With r2SCAN, we obtain for YNi5Sn2 in Immm a Fermi-level DOS including spin-orbit effects of 0.81 per eV per atom.

With r2SCAN, we obtain for Hf₇Bi in I4/mmm, #139 a Fermi-level DOS including spin-orbit effects of 0.92 per eV per atom.

With r2SCAN+rVV10, we obtain for NbPo₂ in R3m, #160 a Fermi-level DOS including spin-orbit effects of 0.44 per eV per atom.

With r2SCAN, we obtain for HfZr2NiAu2Al3 in Amm2 a Fermi-level DOS including spin-orbit effects of 0.36 per eV per atom.

Calculations on TaVWMo in F-43m with r2SCAN yield a Fermi-level DOS including spin-orbit effects of 0.86 per eV per atom.

Calculations on V₃W₂Mo₃ in Immm, #71 with r2SCAN yield a Fermi-level DOS including spin-orbit effects of 0.48 per eV per atom.

With r2SCAN, we obtain for Sr2Au3Sb in Fmmm a Fermi-level DOS including spin-orbit effects of 0.34 per eV per atom.

Calculations on CaHfSb₂ in R3̄m, #166 with r2SCAN+rVV10 yield a Fermi-level DOS including spin-orbit effects of 0.18 per eV per atom.

With r2SCAN, we obtain for VPdPt in Imm2, #44 a Fermi-level DOS including spin-orbit effects of 0.54 per eV per atom.

Calculations on LaPt2Zn3 in C2/m with r2SCAN yield a Fermi-level DOS including spin-orbit effects of 0.41 per eV per atom and a binding energy per atom relative to free atoms (SOC included) of 3.82 eV/atom.

With r2SCAN, we obtain for NiPtZnAl in P4mm a Fermi-level DOS including spin-orbit effects of 0.37 per eV per atom and a binding energy per atom relative to free atoms (SOC included) of 4.32 eV/atom.

With r2SCAN, we obtain for Pd₂HfSi in Cmcm, #63 a Fermi-level DOS including spin-orbit effects of 0.55 per eV per atom.

With r2SCAN, we obtain for Ba₂Pt₆AsP in R3̄m, #166 a Fermi-level DOS including spin-orbit effects of 0.43 per eV per atom.

Calculations on LaPt₄Ga in P6̄m2, #187 with r2SCAN yield a Fermi-level DOS including spin-orbit effects of 0.48 per eV per atom.

Calculations on Pd2AuAl in P4/mmm with r2SCAN yield a Fermi-level DOS including spin-orbit effects of 0.18 per eV per atom.

With r2SCAN+rVV10, we obtain for Ba₂InBi₃ in Pnma, #62 a Fermi-level DOS including spin-orbit effects of 0.28 per eV per atom.